orthorhombic BaSi [P2₁2₁2₁] was studied in r2SCANh, where its calculated direct band gap equals 0.54 eV, its calculated Eg^SOC equals 0.50 eV, its density ρ equals 4.39 g/cm3 and its E_compound − E_competing phases equals 50 meV atom⁻¹. In experiments on BaSi (Cmcm), the density is 4.433 g/cm³ (X-ray).
monoclinic SrP₂O₆ [P2₁/c] was studied in DFT (r2SCAN), where its calculated direct band gap equals 6.32 eV.
monoclinic C₁₁H₁₉NO₈ [P2₁] was studied in r2SCAN+rVV10, where its calculated direct band gap equals 3.78 eV.
Within hybrid DFT (HSE06), monoclinic MgZn₄Co₆O₁₆ [Cm] is found to have a calculated direct band gap of 0.89 eV.
Within hybrid DFT (HSE06), trigonal RbMgInBr₆ [P3̄1c] is found to have a calculated direct band gap of 4.11 eV, a calculated Eg^SOC of 3.95 eV and a calculated min. direct gap (incl. SOC) of 3.95 eV.
monoclinic AgInHfTe₃ [P2₁/m] was studied in hybrid DFT (HSE06), where its calculated direct band gap equals 0.60 eV, its calculated Eg^SOC equals 0.38 eV and its calculated min. direct gap (incl. SOC) equals 0.53 eV.
Within HSE06+D3, SrSiAs2 [I-42d] is found to have a calculated direct band gap of 1.33 eV and an E_compound − E_competing phases of 19 meV atom⁻¹.
NaAgPdCl6 [P42nm] was studied in DFT (r2SCAN), where its calculated direct band gap equals 0.65 eV.
monoclinic K₃U₂VTe₆ [C2/m] was studied in hybrid DFT (HSE06), where its calculated direct band gap equals 0.62 eV.
orthorhombic K₂HoWO₄(PO₄) [Ibca] was studied in hybrid DFT (HSE06) (remark: 4f levels left out), where its calculated direct band gap equals 6.20 eV, its calculated Eg^SOC equals 6.16 eV and its calculated min. direct gap (incl. SOC) equals 6.16 eV.
Within hybrid DFT (HSE06), tetragonal ScNpTiO₆ [P4₂nm] is found to have a calculated direct band gap of 3.11 eV.
monoclinic In₂RuO₅ [C2/m] was studied in DFT (r2SCAN), where its calculated direct band gap equals 0.74 eV.
monoclinic Zn₂Be₁₁S₁₂ [C2/c] was studied in hybrid DFT (HSE06), where its calculated direct band gap equals 1.30 eV.
rhombohedral TlPr(SO₄)₂ [R3̄] was studied in hybrid DFT (HSE06) (remark: 4f levels left out), where its calculated direct band gap equals 6.73 eV.
Within hybrid DFT (HSE06), orthorhombic Tl₂ZnSnO₆ [Ibca] is found to have a calculated direct band gap of 1.38 eV and a calculated Eg^SOC of 1.32 eV.
K2USnSe4 [P2/m] was studied in hybrid DFT (HSE06), where its calculated direct band gap equals 1.72 eV.
monoclinic RbPb₂IO₆ [P2₁/c] was studied in DFT (r2SCAN), where its calculated direct band gap equals 3.18 eV and its calculated Eg^SOC equals 2.87 eV.
Within DFT (r2SCAN), LaPdSbO6 [P312] is found to have a calculated direct band gap of 2.22 eV and a calculated Eg^SOC of 2.17 eV.
Within DFT (r2SCAN), trigonal LiTlSrF₆ [P312] is found to have a calculated direct band gap of 4.45 eV and a calculated Eg^SOC of 4.34 eV.
Within hybrid DFT (HSE06), RaCe2CoS5 [I4/mcm] is found to have a calculated direct band gap of 2.39 eV.
monoclinic Er₂O₂Te [C2/c] was studied in DFT (r2SCAN) (remark: 4f levels left out), where its calculated direct band gap equals 2.46 eV.
orthorhombic Br [Cmce] was studied in hybrid DFT (HSE06), where its calculated direct band gap equals 2.57 eV and its calculated Eg^SOC equals 2.48 eV.
Within DFT (r2SCAN), monoclinic ThSiO₄ [P2₁/c] is found to have a calculated direct band gap of 5.44 eV and a calculated Eg^SOC of 5.35 eV.
tetragonal CsIF₄ [I4/mcm] was studied in hybrid DFT (HSE06), where its calculated direct band gap equals 4.73 eV, its calculated Eg^SOC equals 4.63 eV and its calculated min. direct gap (incl. SOC) equals 4.68 eV.
triclinic Ba₂HTeO₆ [P1] was studied in DFT (r2SCAN), where its calculated direct band gap equals 1.07 eV and its calculated Eg^SOC equals 0.98 eV.
tetragonal NaCuAl₂Te₄ [I4̄] was studied in hybrid DFT (HSE06), where its calculated direct band gap equals 2.28 eV.
Within hybrid DFT (HSE06), monoclinic PuSnCl₅ [P2₁/m] is found to have a calculated direct band gap of 3.21 eV.
Within hybrid DFT (HSE06), La2Hf2O7 [P21] is found to have a calculated direct band gap of 5.88 eV, a calculated Eg^SOC of 5.86 eV and a calculated min. direct gap (incl. SOC) of 5.86 eV. Measurements on La2Hf2O7 (amorphous) find an optical gap of 5.43 eV (film, indirect, annealed at 850 C, transmittance Tauc plot).
SrPbGa4O8 [Imm2] was studied in hybrid DFT (HSE06), where its calculated direct band gap equals 4.78 eV, its calculated Eg^SOC equals 4.39 eV and its calculated min. direct gap (incl. SOC) equals 4.43 eV.
orthorhombic Sc₂Mo₃O₁₂ [Pbcn] was studied in hybrid DFT (HSE06), where its calculated direct band gap equals 5.30 eV, its calculated Eg^SOC equals 5.22 eV, its density ρ equals 3.03 g/cm3 and its E_compound − E_competing phases equals -120 meV atom⁻¹.
Within hybrid DFT (HSE06), rhombohedral CuMg₂Co₃O₈ [R3m] is found to have a calculated direct band gap of 1.38 eV.
K3ReH6 [Fm-3m] was studied in hybrid DFT (HSE06), where its calculated direct band gap equals 1.52 eV.